Q: What does r2SCAN with the coupling to phonons give for Er1 Sr1 Zn4 (space group #191)?
A: The Sommerfeld coefficient γ in r2SCAN is 9.20 mJ/(mol K²).

Task: estimate the DFT (r2SCAN) result for Cd8 Pt3 (space group #139) (no spin).
Answer: volume 23 Å³ per atom

Task: estimate the MS-PBEl result for Si2H8N2 (space group P21/c).
Answer: theoretical smallest direct gap 3.392 eV

Task: estimate the DD-RSH-CAM result for Cl on O's site in Au2(Se2O5)(SeO3)2 (space group C2/c) (site 8f at 0.13 0.05 0.75) (remark: further charges may be stable).
Answer: transition level above valence band (+1/0) 2.63 eV and transition level below conduction band (+1/0) 1.59 eV

Q: What does r2SCAN+U give for Cl1 Cu2 H3 O3 (space group #12)?
A: The net moment is 0.0 μB per atom.

Task: estimate the PET-OMat-S (machine-learned potential) result for Y2CoGa3 (space group Cm).
Answer: lowest optical phonon at the zone centre (negative if imaginary) 70.46 cm⁻¹

Task: estimate the DFT (r2SCAN) result for C2 Hf4 S1 Te1 (space group #187).
Answer: mean Bader charge (Hf) 1.79 e, mean Bader charge (C) -2.28 e, mean Bader charge (Te) -1.16 e and mean Bader charge (S) -1.43 e

Task: estimate the DFT (r2SCAN) result for Au1 F1 O1 (space group #148).
Answer: bulk over shear modulus 3.02, longitudinal sound speed 2.80 km/s, transverse sound speed 1.34 km/s, mean sound speed 1.51 km/s, Debye temperature 172 K and minimum lattice thermal conductivity 0.45 W/(m K)

Task: estimate the DFT-PBEsol result for C1 Lu3 Pb1 (space group #221).
Answer: energy of formation -0.6 eV per atom

Q: What does r2SCAN+rVV10 give for C20H12Cd3N14S6 (space group #2)?
A: The mean Bader basin volume (Cd) is 15.6 Å³, the mean Bader basin volume (C) is 10.1 Å³, the mean Bader basin volume (N) is 16.0 Å³, the mean Bader basin volume (H) is 6.1 Å³ and the mean Bader basin volume (S) is 29.8 Å³.

Task: estimate the DFT (r2SCAN) result for As1 Cl1 O4 Th1 (space group #12).
Answer: energy of formation -2.5 eV per atom

Q: What does DFT (r2SCAN) give for MgCu14Ga (space group Amm2)?
A: The mean Bader basin volume (Mg) is 5.0 Å³, the mean Bader basin volume (Cu) is 12.3 Å³ and the mean Bader basin volume (Ga) is 14.4 Å³.

Task: estimate the DFT (r2SCAN) result for Al1 Hf2 Mg1 N4 (space group #123).
Answer: net moment 0.0 μB per atom

Q: What does DFT (r2SCAN) give for Bi1 Ta1 Ti2 (space group #123)?
A: The interband ε2 (3 eV) is 18 and the interband ε2 (5 eV) is 16.

Q: What does r2SCAN with HSE06 band edges give for the H interstitial in Be3 Te4 Zn1 (space group #215)?
A: The transition level above valence band (+1/-1) is 0.75 eV and the transition level below conduction band (+1/-1) is 1.96 eV.

Q: What does DFT (r2SCAN) give for a neutral Zn self-interstitial in La2 Pd3 Zn6 (space group #157) (33-atom cell)?
A: The largest shift of a host atom is 0.409 Å.

Task: estimate the DFT (r2SCAN) result for Os2 Zr1 (10-10) (space group #194) (top layer Zr2Os, then 2 Os).
Answer: tensile surface stress averaged over directions 3.4 N/m

Task: estimate the DFT (r2SCAN) result for Al12 Pt7 Y2 (space group #174).
Answer: unscreened plasma energy of free electrons 3.51 eV, least unscreened plasma energy over polarisations 2.09 eV, lowest plasmon 17.77 eV, plasmonic quality −ε1/ε2 at 633 nm 0.05, sunlight absorbed by an opaque piece 41 % and daylight through a 10 nm film 26 %

Q: What does DFT (r2SCAN) give for Bi1 Ga2 In4 (space group #65) (remark: elastically unstable)?
A: The elastic constant (C11) is 61.4 GPa, the elastic constant (C12) is 39.1 GPa, the elastic constant (C13) is 28.8 GPa, the elastic constant (C22) is 67.8 GPa, the elastic constant (C23) is 34.4 GPa and the elastic constant (C33) is 53.3 GPa.

Task: estimate the r2SCAN+SOC result for As2 Ba3 N8 O6 P4 (space group #2) (-2.4% uniaxial strain along [001]).
Answer: volume 14 Å³ per atom

Task: estimate the hybrid DFT (HSE06) result for a neutral Al-on-B antisite (site 2 of 2) in AlB4N5 (space group Imm2) (50-atom cell).
Answer: mean outward shift of the defect site's first shell of neighbours 0.192 Å and largest shift of a host atom 0.210 Å

Task: estimate the a dielectric-dependent hybrid + SOC result for the Ag0.5K0.5TaO3–Na0.5K0.5NbO3 heterointerface, coherently strained to (001)-oriented Ag0.5K0.5TaO3.
Answer: hole barrier from the first layer into the second 0.096 eV, theoretical first layer's gap 3.584 eV and theoretical second layer's gap 3.019 eV

Q: What does r2SCAN+rVV10 give for Ca1 Cu1 Li3 Te3 (space group #160)?
A: The bulk modulus is 39 GPa.

Task: estimate the DFT (r2SCAN) result for As1 O5 V1 (space group #1).
Answer: energy above competing phases 193 meV/atom

Task: estimate the r2SCAN+U result for crednerite (CuMnO2) (at 300 K).
Answer: cubic forces at classical thermal displacements percent of harmonic 18, four phonon percent of heat carrying phonons scattering 13 and tunnelling percent of conductivity 1

Q: What does MVS give for BaSbO3 (space group C2/m) (remark: doubtful)?
A: The mean electron mass is 0.30 electron masses.

Q: What does DFT (r2SCAN) give for B1 Pd1 Rh1 (space group #43)?
A: The permittivity at 633 nm (ε1) is -1.3 and the permittivity at 633 nm (ε2) is 17.

Task: estimate the r2SCAN+U result for Bi2 Cu1 Fe1 O6 (space group #146).
Answer: shear modulus 57.3 GPa, Young's modulus 148 GPa, Poisson ratio 0.30, density 8.70 g/cm³, hydrostatic bulk modulus 117 GPa and universal anisotropy index 0.44

Q: What does DFT (r2SCAN) give for Ca1 In4 Pd2 Sr1 (space group #38)?
A: The bulk modulus is 60 GPa.

Q: What does DFT (r2SCAN) give for Sr2ErRuO6 (space group P21/c)?
A: The Curie Weiss temperature without 4f moments is -216 K.

Task: estimate the HISS result for a neutral missing Pt atom (site 3 of 3) in Al1 Ca2 Ga3 Pt4 (space group #115) (30-atom cell).
Answer: density of states within about 0.4 eV of the Fermi level 0.348 states/eV per atom

Q: What does r2SCAN+rVV10 give for C4H14MgN2O10P2 (space group #4)?
A: The nearest neighbours (H–O) is 0.99 Å, the nearest neighbours (N–H) is 1.02 Å, the nearest neighbours (H–C) is 1.09 Å, the nearest neighbours (C–O) is 1.25 Å, the nearest neighbours (H–P) is 1.40 Å and the nearest neighbours (P–O) is 1.49 Å.